Q: What does DFT-r2SCAN give for La2NCl (No. 166)?
A: The unit cell volume (hexagonal axes) is 264.4 Å³ and the number of atoms in the cell is 12.

Task: estimate the PET-OMat-S (machine-learned potential) result for Pd2Ge (No. 139).
Answer: unit cell volume (Z = 2) 101.7 Å³

Task: estimate the DFT-r2SCAN result for SiGe7 (No. 38).
Answer: unit cell volume 360.3 Å³, number of formula units Z 2 and volume per atom 22.52 Å³

Task: estimate the DFT-r2SCAN result for Al6Ca2O11 (No. 136).
Answer: unit cell volume 354.2 Å³ and number of atoms in the cell 38

Q: What does DFT-r2SCAN give for Mg4SnTe2Se3 (Cm)?
A: The unit cell volume is 608.2 Å³ and the number of formula units Z is 2.

Q: What does DFT-PBEsol give for ferroelectric TaLiO3?
A: The unit cell volume (hexagonal axes) is 312.9 Å³ and the number of formula units Z is 6.

Task: estimate the r2SCAN+rVV10 result for NbSTe (No. 160).
Answer: unit cell volume (hexagonal axes, 9 atoms) 210.3 Å³

Task: estimate the DFT-r2SCAN result for Ag2YInSe4 (I-4).
Answer: unit cell volume 467.8 Å³, number of atoms in the cell 16 and volume per atom 29.24 Å³

Task: estimate the MACE-MPA-0 (machine-learned potential) result for CoTe (No. 194).
Answer: unit cell volume (Z = 2) 70.74 Å³ and volume per atom 17.68 Å³

Q: What does PBE+U give for VGaAgO4 (No. 74)?
A: The unit cell volume is 337.4 Å³ and the number of formula units Z is 4.

Q: What does vdW-DF3-opt2 give for zincblende CuF?
A: The unit cell volume (8 atoms) is 111.9 Å³.

Task: estimate the DFT-HSE06 result for BiCaLi (No. 62).
Answer: unit cell volume 312.1 Å³ and number of formula units Z 4